Task: estimate the rev-vdW-DF2 result for S2 Sn2 Te1 (R3̄m).
Answer: density 5.55 g/cm³, energy above competing phases 154 meV/atom and states at Fermi level 0.57 per eV per atom

Q: What does r²SCAN+rVV10 give for TlCO3 (R-3)?
A: The density is 6.11 g/cm³, the energy above competing phases is -38 meV/atom and the cohesive energy is 4.97 eV/atom.

Task: estimate the GGA-PBEsol result for Au2 Sn1 Y1 (Fm3̄m).
Answer: density 12.00 g/cm³, mean distance to the nearest neighbour 3.001 Å, lattice constant a 6.931 Å and mean distance from the Y site to its 8 nearest neighbours 3.001 Å

Q: What does a learned potential give for amorphous Si–Sc–Ti–O (26.6 at.% Si, 4.4 at.% Sc, 3.1 at.% Ti and 65.9 at.% O)?
A: The density is 2.384 g/cm³, the number density is 66.862 atoms/nm³ and the mean coordination of the cations is 4.192.

Q: What does r²SCAN+rVV10 give for melt-quenched amorphous In₂₃.₂Ga₆.₆Zn₅W₃.₉O₆₁.₃ (remark: a learned potential made the glass)?
A: The density is 6.609 g/cm³, the Young's modulus is 105.365 GPa, the mean coordination of the cations is 5.350, the mean bond length is 2.081 Å and the formation energy is -1.872 eV/atom.

Q: What does r²SCAN+rVV10 give for gamma-GaSe (R3m)?
A: The density is 5.04 g/cm³, the energy above competing phases is -90 meV/atom and the cohesive energy is 3.54 eV/atom.
In experiments on GaSe (hexagonal, layered), the density is 5.03 g/cm³.

Q: What does r²SCAN+rVV10 give for melt-quenched amorphous Zr₁₆Hf₁₃.₆Sc₄.₄O₆₅.₉ (remark: a learned potential made the glass)?
A: The density is 7.011 g/cm³, the Young's modulus is 140.669 GPa, the mean coordination of the cations is 6.475, the mean bond length is 2.122 Å and the formation energy is -3.709 eV/atom.

Task: estimate the r²SCAN+rVV10 result for amorphous Al73Hf27 oxynitride with 17% N (remark: a learned potential made the glass).
Answer: density 5.29 g/cm³